According to r2SCAN+rVV10 shifted to the HSE06 gap, ordered PbSe0.25S0.75 in Cmmm has a calculated absorption onset relative to the band gap of 0.23 eV, a lowest photon energy with direct absorption coefficient α_dir ≥ 10 μm⁻¹ of 1.93 eV, an α_dir(589 nm) of 14 per μm and an ideal solar cell efficiency for a 0.5 μm thick absorber with direct absorption only of 19.7 %.
At the r2SCAN+rVV10 level, Ba2TiSeS3 in Immm shows a shear elastic modulus of 30.1 GPa, an elastic modulus of 77.5 GPa, a Poisson's ratio σ of 0.29, a mass per unit volume of 4.49 g/cm^3, a K of 61.0 GPa and a Ranganathan–Ostoja-Starzewski anisotropy index of 0.27.
According to r2SCAN meta-GGA, La2CoNi in P21/m has a shortest Co–Ni distance of 2.41 angstrom and a shortest La–Ni distance of 2.93 angstrom.
At the HLE17 level, Ba2SrAl2As4 in C2/m shows a CBM effective mass of 0.37 m_e.
According to r2SCAN meta-GGA, ordered In0.125Al0.875N in Cm has a Frohlich parameter (hole) of 2.0 and an electron polaron coupling constant α of 0.66.
At the r2SCAN+rVV10 with the gap of HSE06, with independent particles level, Pb3Se2S in P-3m1 shows a film k at 365 nm of 4.32 and a film n at 365 nm of 3.70.
At the DFT (PBEsol) level, HfTiN2 in P63/mmc shows a bulk modulus of 273 GPa.
According to r2SCAN+U, SrCrF4 in C2/c has an average chromium spin moment with its induced spin polarisation included of 4 Bohr magnetons.
At the r2SCAN shifted to the HSE06 gap level, Rb2CaPu3O12 in C2 shows a n(0) of 2.07, an electronic dielectric constant of 4.30, a n at 589 nm of 2.22, a long-wavelength birefringence of 0.147, a 589 nm birefringence of 0.306 and a lowest photon energy with direct absorption coefficient α_dir ≥ 1 μm⁻¹ of 2.66 eV.
According to r2SCAN+rVV10, Cu2As in Fm-3m (NM calculation) has a mass per unit volume of 7.49 g/cm^3, a crystal binding energy relative to isolated atoms of 3.76 eV atom⁻¹ and a N(EF) of 0.376 per eV per atom.
At the r2SCAN meta-GGA level, Pd13Zn2 in P-1 shows a Pd-4d N(EF) per eV per Pd atom of 1.24 and a Zn-3d N(EF) per eV per Zn atom of 0.010.
At the HSE06 + spin-orbit coupling level, positive charge carriers (holes) in Ba2Ta2O7 in C2/m shows a Seebeck coefficient (1e+18 cm⁻³ doping, 900 K) of 829 μV K⁻¹, a Seebeck coefficient (1e+19 cm⁻³ doping, 900 K) of 631 μV K⁻¹, a Seebeck coefficient (1e+20 cm⁻³ doping, 900 K) of 433 μV K⁻¹ and a Seebeck coefficient (1e+21 cm⁻³ doping, 900 K) of 237 μV K⁻¹.
According to r2SCAN meta-GGA, In2SnC in P6_3/mmc has a mass per unit volume of 7.520 g/cm^3, a mean distance to the closest neighbouring atom of 2.583 angstrom, a cell length a of 3.524 angstrom, a cell length c of 14.80 angstrom and a C-site bond length averaged over the 6 nearest neighbours of 2.377 angstrom.
According to PBEsol+DMFT, Y5Mo2O12 in C2/m has a maximum PM-phase persistent d-shell moment of 0.335 Bohr magnetons and a largest instantaneous d-shell magnetic moment of 1.571 Bohr magnetons.
According to r2SCAN meta-GGA, SrPdCuGa2 in P4/nmm has a hyperbolic window width of 0.00 eV and an avg. Im ε_inter for λ from 800 to 2500 nm of 41.
According to r2SCAN+rVV10 shifted to the HSE06 gap, C14H12CdN8S2 in P-1 has a lowest photon energy with direct absorption coefficient α_dir ≥ 1 μm⁻¹ of 3.23 eV, a calculated absorption onset relative to the band gap of 0.22 eV, a lowest photon energy with direct absorption coefficient α_dir ≥ 10 μm⁻¹ of 3.61 eV, an α_dir(589 nm) of 0.00 per μm and an ideal solar cell efficiency for a 0.5 μm thick absorber with direct absorption only of 1.7 %.